cubic GaN doped with magnesium to a concentration of 10^15.2 cm⁻³ and annealed at 900 °C after growth at 1400 °C, anion share 1 and a hydrogen pressure of 10^0 bar by VASP (PBEsol with hybrid band edges) (remark: hydrogen from H2 or its compound with the anion, whichever gives it the lower chemical potential) => acceptor level 0.127 eV
sodium-doped Cu<sub>2</sub>O with a dopant concentration of 10^18 cm⁻³, annealed at 400 °C after growth at 900 °C, an anion share of 0.2 and a hydrogen partial pressure of 10^−2 bar by HSE06 defect energies with PBEsol corrections (remark: hydrogen from H2 or its compound with the anion, whichever gives it the lower chemical potential) => acceptor level 0.145 eV
sample of Cu<sub>2</sub>O grown at 900 °C (anion share 1) with 10^18.5 Na and 10^20.5 Ag dopant atoms per cubic centimeter by VASP (PBEsol with hybrid band edges) => acceptor level 0.145 eV, log10 of the compensating charge per cm³ 19.34
AlN with 4% GaN, doped with 10^16 cm⁻³ Mg, grown at 1250 °C with anion share 1 by VASP (PBEsol) => acceptor level 0.251 eV
10^19.3 cm⁻³ Li-doped CuAlO<sub>2</sub> from growth at 700 °C, Cu share 0 and anion share 1 by VASP (PBEsol) => acceptor level 0.541 eV, log10 of the compensating charge per cm³ 14.09, log10 of the solubility per cm³ 20.37, supersaturation -0.244 eV
solid solution of 46% Si in Ge grown at 750 °C and containing 10^19.6 Ga dopant atoms per cm³ by HSE (25% exact exchange in Si, 33% in Ge) => acceptor level 0.0289 eV
CuScO<sub>2</sub> grown in a hydrogen ambient (10^−2 bar, 1100 °C, anion share 0.53, Cu share 1) with Mg at a doping level of 10^20.2 cm⁻³ and given a post-growth anneal at 775 °C by HSE06 with PBEsol spin-orbit and vibrational shifts (remark: hydrogen from H2 or its compound with the anion, whichever gives it the lower chemical potential) => acceptor level 0.256 eV
indium-doped GeO<sub>2</sub> with a dopant concentration of 10^18.3 cm⁻³, annealed at 800 °C after growth at 1000 °C, an anion share of 0.9 and a hydrogen partial pressure of 10^−0.5 bar by VASP (PBEsol with hybrid band edges) (remark: hydrogen from H2 or its compound with the anion, whichever gives it the lower chemical potential) => acceptor level 0.112 eV
GaP grown at 1000 °C (anion share 0.5) with Be at a doping level of 10^19 cm⁻³ by HSE (33% exact exchange) with charged-cell correction => acceptor level 0.0392 eV